First-principles data

r2SCAN run on monoclinic NaGeTaO₅ in C2/c, no. 15 finished: unit cell volume = 410.9 Å³, number of formula units Z = 4, volume per atom = 12.84 Å³
PET-MAD-S 1.6 (machine-learned potential) run on Ag4Au5Zn in P2/m finished: unit cell volume (10 atoms) = 172.9 Å³
r2SCAN run on Pb2ScSbO6 in C2/c finished: volume of the conventional unit cell (40 atoms) = 534.4 Å³, volume per atom = 13.36 Å³
PBE+U run on monoclinic Li₂Mn₂Nb₂O₉ in C2/c, no. 15 finished: unit-cell volume (60 atoms) = 664.2 Å³, volume per atom = 11.07 Å³
r2SCAN run on Ag2Cd in Cmcm finished: cell volume (Z = 4) = 217.8 Å³
r2SCAN run on BaAgN in C2/c finished: conventional cell volume = 819.8 Å³, number of atoms in the cell = 36
PBE+U run on cubic Gd₂Ni₂₁C₆ in Fm3̄m, no. 225 finished: unit cell volume (116 atoms) = 1187 Å³, volume per atom = 10.23 Å³
r²SCAN+U+rVV10 run on orthorhombic ferrous chloride in Cmc2₁, no. 36 finished: conventional cell volume = 259.6 Å³, number of formula units Z = 4